{"compound": "triclinic C13H12N4O7", "space_group": "P-1", "method": "r²SCAN+rVV10", "mean Bader charge (C) [e]": 0.37, "mean Bader charge (H) [e]": 0.25, "mean Bader charge (O) [e]": -0.82, "mean Bader charge (N) [e]": -0.51}
{"compound": "monoclinic MnLiNa2F6", "space_group": "P21/c", "method": "r²SCAN+U", "mean Bader charge (Na) [e]": 0.91, "mean Bader charge (Li) [e]": 0.92, "mean Bader charge (Mn) [e]": 2.03, "mean Bader charge (F) [e]": -0.80}
{"compound": "cubic Ni6Yb3Si2", "space_group": "Im-3m", "method": "r²SCAN", "mean Bader charge (Yb) [e]": 1.27, "mean Bader charge (Ni) [e]": -0.52, "mean Bader charge (Si) [e]": -0.29}
{"compound": "MoMnGa", "space_group": "I4mm", "method": "r²SCAN", "mean Bader charge (Mo) [e]": -0.03, "mean Bader charge (Mn) [e]": 0.25, "mean Bader charge (Ga) [e]": -0.22}
{"compound": "rhombohedral Pd9Mg2Y", "space_group": "R-3m", "method": "r²SCAN", "mean Bader charge (Y) [e]": 1.88, "mean Bader charge (Mg) [e]": 1.61, "mean Bader charge (Pd) [e]": -0.57}
{"compound": "orthorhombic Cu5Ge2", "space_group": "Cmcm", "method": "r²SCAN", "mean Bader charge (Cu) [e]": 0.02, "mean Bader charge (Ge) [e]": -0.04}
{"compound": "tetragonal AuSr2Ge", "space_group": "P4/mmm", "method": "r²SCAN", "mean Bader charge (Sr) [e]": 1.36, "mean Bader charge (Au) [e]": -1.21, "mean Bader charge (Ge) [e]": -1.50}
{"compound": "monoclinic Sc2CaTe4", "space_group": "P2/m", "method": "r²SCAN+rVV10", "mean Bader charge (Ca) [e]": 1.46, "mean Bader charge (Sc) [e]": 1.70, "mean Bader charge (Te) [e]": -1.22}
{"compound": "monoclinic AgSe2Br", "space_group": "P21/c", "method": "r²SCAN+rVV10", "mean Bader charge (Ag) [e]": 0.43, "mean Bader charge (Se) [e]": 0.04, "mean Bader charge (Br) [e]": -0.51}
{"compound": "tetragonal Co5Mn2SiB2", "space_group": "P4/mbm", "method": "r²SCAN", "mean Bader charge (Mn) [e]": 0.82, "mean Bader charge (Co) [e]": -0.24, "mean Bader charge (Si) [e]": 0.38, "mean Bader charge (B) [e]": -0.41}
{"compound": "MgZr3Ti", "space_group": "C2/m", "method": "r²SCAN", "mean Bader charge (Mg) [e]": 1.23, "mean Bader charge (Zr) [e]": -0.53, "mean Bader charge (Ti) [e]": 0.36}
{"compound": "tetragonal ordered Ta2.5Nb0.5Rh", "space_group": "P-4m2", "method": "r²SCAN", "mean Bader charge (Ta) [e]": 0.60, "mean Bader charge (Nb) [e]": 0.67, "mean Bader charge (Rh) [e]": -1.82}